Computed values

According to DFT (PBEsol), intermetallic ZrRuCoGa (F-43m) has a cell volume (Z = 4) of 228.0 Å³ and a volume per atom of 14.25 Å³.
According to r2SCAN+rVV10, YSbCl3 (P-3) has a unit cell volume of 954.9 Å³, a number of formula units Z of 6 and a volume per atom of 31.83 Å³.
At the hybrid DFT (HSE06) level, lanthanum lutetium gallium oxide (LaLuGa2O6) (R32) shows a volume of the unit cell (hexagonal axes, Z = 3) of 338.5 Å³ and a volume per atom of 11.28 Å³.
At the DFT (r2SCAN) level, intermetallic Hf4RuCu (P4/mmm) shows a unit cell volume of 111.3 Å³ and a number of formula units Z of 1.